DFT (r2SCAN) gives LiHoS2 (R-3m) a cell volume V (hexagonal axes) of 241.4 Å³ and a number of formula units Z of 3.
r2SCAN+U predicts that W2Cs3F9 (R3m) has a unit-cell volume (hexagonal axes) of 829.5 Å³, a number of atoms in the cell of 42 and a volume per atom of 19.75 Å³.
DFT (r2SCAN) predicts that spinel Rh2MgO4 (Fd-3m) has a volume of the unit cell (56 atoms) of 624.5 Å³.
MACE-MPA-0 (machine-learned potential) gives MgZrRh (P4/nmm) a unit cell volume (6 atoms) of 109.8 Å³.
rev-vdW-DF2 gives SnLiF3 (R3m) a cell volume V (hexagonal axes, Z = 3) of 201.9 Å³ and a volume per atom of 13.46 Å³.
PET-OMat-S (machine-learned potential) predicts that NiAuPt4Co2 (P4mm) has a volume of the unit cell (8 atoms) of 114.1 Å³.
DFT (PBEsol) gives MgCd7S6Se2 (P3m1) a unit-cell volume (16 atoms) of 406.1 Å³.
r2SCAN+D3(BJ) predicts that NbWS2Se2 (P3m1) has a unit-cell volume of 119.5 Å³, a number of formula units Z of 1 and a volume per atom of 19.91 Å³.
r2SCAN+rVV10 predicts that gold(I) chloride (I41/amd) has a volume of the conventional unit cell of 388.2 Å³, a number of formula units Z of 8 and a volume per atom of 24.26 Å³.
GAM gives CuBaTeO6 (P312) a unit cell volume of 138.7 Å³, a number of formula units Z of 1 and a volume per atom of 15.41 Å³.
PBE+D3(BJ) gives PtTiS4 (P2/m) a conventional cell volume (6 atoms) of 109.0 Å³.
r2SCAN+SOC gives SnNbTi2 (Ama2) a volume of the unit cell (16 atoms) of 290.0 Å³ and a volume per atom of 18.12 Å³.
DFT (PBE) gives AlIn3Sb4 (Pmm2) a volume of the conventional unit cell of 278.5 Å³ and a number of formula units Z of 1.
MACE-MPA-0 (machine-learned potential) gives NiCoAl4 (I422) a volume of the unit cell of 166.4 Å³ and a number of formula units Z of 2.
r2SCAN+U predicts that Y3Fe5O12 (Ia-3d) has a cell volume V of 1904 Å³, a number of formula units Z of 8 and a volume per atom of 11.90 Å³.
DFT (r2SCAN) gives NiMnCaAs2 (I-4m2) a volume of the conventional unit cell of 180.8 Å³ and a number of formula units Z of 2.
DFT (r2SCAN) gives MnW2B2 (Cmmm) a cell volume (Z = 2) of 108.0 Å³.
MACE-MPA-0 (machine-learned potential) predicts that ZnPdLa2Sb2O2 (P-4m2) has a unit cell volume of 166.7 Å³ and a number of atoms in the cell of 8.
DFT (PBEsol) predicts that zinc silicon nitride (R3m) has a volume of the conventional unit cell (hexagonal axes, 12 atoms) of 125.6 Å³ and a volume per atom of 10.47 Å³.
DFT (r2SCAN) predicts that BaTa2O6 (P-31m) has a unit cell volume (9 atoms) of 140.8 Å³.
DFT (r2SCAN) predicts that Ti3U2Si4 (P21/c) has a unit-cell volume of 318.1 Å³ and a number of atoms in the cell of 18.
MACE-MPA-0 (machine-learned potential) gives Ni4PdCu5La2 (Cmmm) a volume of the unit cell of 375.1 Å³ and a number of formula units Z of 2.
revPBE+D3 gives orthorhombic ytterbium ferrite a unit cell volume (Z = 4) of 212.0 Å³.
PET-OMat-S (machine-learned potential) predicts that ordered CdTe0.25S0.75 (P-43m) has a cell volume of 228.2 Å³ and a number of atoms in the cell of 8.
DFT (r2SCAN) predicts that Be15Cu2Mg2 (R-3m) has a cell volume V (hexagonal axes, 57 atoms) of 550.6 Å³ and a volume per atom of 9.660 Å³.
PET-OMat-S+D3(BJ) (machine-learned potential) gives ordered Hf0.5Zr0.5PtS4 (C2/m) a unit-cell volume of 472.5 Å³ and a number of atoms in the cell of 24.
HSEsol predicts that ordered Zr1.5Ti1.5TaN (Fmmm) has a unit cell volume (40 atoms) of 631.0 Å³.
DFT (r2SCAN) gives Rh2O3 (Ia-3) a unit-cell volume of 872.8 Å³ and a number of formula units Z of 16.
r2SCAN+rVV10 gives PbZnF6 (R-3) a unit cell volume (hexagonal axes) of 317.0 Å³ and a number of formula units Z of 3.
DFT (PBEsol) predicts that TiYB4 (P6/mmm) has a unit cell volume of 59.69 Å³ and a number of atoms in the cell of 6.
DFT (PBEsol) predicts that Ta2HfC2Si (P-3m1) has a unit cell volume of 79.55 Å³, a number of formula units Z of 1 and a volume per atom of 13.26 Å³.
DFT (PBEsol) gives SnZr2Hf2O10 (R-3m) a volume of the conventional unit cell (hexagonal axes) of 486.2 Å³ and a number of atoms in the cell of 45.